Computed values

[r2SCAN meta-GGA] Cu₇PSe₆ [P2₁3, no. 198]: gap slope with pressure = -7.0 meV/GPa, theoretical gap slope with log volume = 0.42 eV, theoretical least direct gap slope with log volume = 0.42 eV, hydrostatic bulk modulus = 59.7 GPa
[r2SCAN meta-GGA] copper tantalum oxide (CuTaO₃) [R3̄, no. 148] (remark: elastically unstable): density = 8.40 g/cm³
[r2SCAN meta-GGA] Fe2CoPt3 [Cmmm], (010) surface, 5.7 Å film: mean distance to the nearest neighbour = 2.644 Å, distance between the film's outermost nuclei = 3.790 Å, shortest distance between two atoms = 2.637 Å
[r2SCAN+U and HSE06] BaNi(SO4)2 [C2/m]: static permittivity = 7.8
[r2SCAN+rVV10] chromium titanium telluride (Cr₂TiTe₄) [C2/m, no. 12]: nearest neighbours (Cr–Te) = 2.71 Å, nearest neighbours (Ti–Te) = 2.79 Å
[r2SCAN+U] lead cobalt platinum oxide (PbCoPtO₆) [P3̄1c, no. 163]: net moment = 0.11 μB/atom
[DFT (PBEsol)] Mo-Mn compound MoMn₅ [C2/m, no. 12]: lowest optical phonon at the zone centre (negative if imaginary) = 140.3 cm⁻¹
[r2SCAN meta-GGA] Mg-Ir-Au compound Mg₂IrAu [I4/mmm, no. 139]: absorption of a small sphere in water (400 to 700 nm) = 19 μm²/μm³, absorption of a small sphere in water (700 to 1350 nm) = 4.8 μm²/μm³
[r2SCAN+rVV10] rock-salt barium monotelluride [Fm3̄m, no. 225], for T = 600 K: cubic forces at classical thermal displacements percent of harmonic = 28, four phonon percent of heat carrying phonons scattering = 29, tunnelling percent of conductivity = 2
[r2SCAN+rVV10] SnS₂O₆F₂ [P2₁/c, no. 14]: nearest neighbours (S–O) = 1.43 Å, nearest neighbours (S–F) = 1.57 Å, nearest neighbours (Sn–O) = 2.31 Å
[r2SCAN meta-GGA] Zr₃C₂N [P3̄m1, no. 164], spin-orbit: if heavy: resistivity at 300 K of a square wire 8 nm wide in r2SCAN, with any correction for spin-orbit coupling = 28.0 μΩ cm
[r2SCAN+rVV10] chalcopyrite silver aluminum disulfide [I4̄2d, no. 122]: energy of formation = -0.90 eV/atom